DFT results

- ZnAlSbTe (R3m): a learned potential, quasi-harmonic to first order, at constant pressure, without any electrons' part, on a structure that the potential relaxed and DFT didn't constant-pressure heat capacity at room temperature from a machine-learning potential 93.6 J/(mol K)
- orthorhombic CaZrO3 (Pnma): a learned potential, quasi-harmonic to first order, at constant pressure, without any electrons' part, on a structure that the potential relaxed and DFT didn't constant-pressure heat capacity at room temperature from a machine-learning potential 100.5 J/(mol K); vs experiment: heat capacity = 23.88 cal/(mol K) (298 K)
- PmPd<sub>4</sub>Ag (#216): a learned potential, quasi-harmonic to first order, at constant pressure, on a structure that the potential relaxed and DFT didn't constant-pressure heat capacity at room temperature from a machine-learning potential 147.6 J/(mol K)
- Cs2HgPdF6 (Fm-3m): a learned potential, quasi-harmonic to first order, at constant pressure, on a structure that the potential relaxed and DFT didn't constant-pressure heat capacity at room temperature from a machine-learning potential 234 J/(mol K)
- CaNi<sub>2</sub>Ge<sub>2</sub> (#139): a learned potential, quasi-harmonic to first order, at constant pressure, without any electrons' part, on a structure that the potential relaxed and DFT didn't constant-pressure heat capacity at room temperature from a machine-learning potential 119.5 J/(mol K)
- Cs2SrVF6 (Fm-3m): a learned potential, quasi-harmonic to first order, at constant pressure, on a structure that the potential relaxed and DFT didn't constant-pressure heat capacity at room temperature from a machine-learning potential 231 J/(mol K)
- TaRe<sub>4</sub>Al<sub>4</sub> (#139): a learned potential, quasi-harmonic to first order, at constant pressure, on a structure that the potential relaxed and DFT didn't constant-pressure heat capacity at room temperature from a machine-learning potential 202.5 J/(mol K)
- Cu<sub>2</sub>NiO<sub>3</sub> (#59): a learned potential, quasi-harmonic to first order, at constant pressure, on a structure that the potential relaxed and DFT didn't constant-pressure heat capacity at room temperature from a machine-learning potential 121.2 J/(mol K)
- NiBi (#194): a learned potential, quasi-harmonic to first order, at constant pressure, on a structure that the potential relaxed and DFT didn't constant-pressure heat capacity at room temperature from a machine-learning potential 49.6 J/(mol K)
- Mg2Be8Se7S3 (P-4m2): a learned potential, quasi-harmonic to first order, at constant pressure, without any electrons' part, on a structure that the potential relaxed and DFT didn't constant-pressure heat capacity at room temperature from a machine-learning potential 400 J/(mol K)
- YNiZn<sub>4</sub> (#66): a learned potential, quasi-harmonic to first order, at constant pressure, without any electrons' part, on a structure that the potential relaxed and DFT didn't constant-pressure heat capacity at room temperature from a machine-learning potential 147.0 J/(mol K)
- scheelite-type BaWO4 (I41/a): a learned potential, quasi-harmonic to first order, at constant pressure, without any electrons' part, on a structure that the potential relaxed and DFT didn't constant-pressure heat capacity at room temperature from a machine-learning potential 117.0 J/(mol K); vs experiment: heat capacity = 133.8 J/(mol K) (298 K)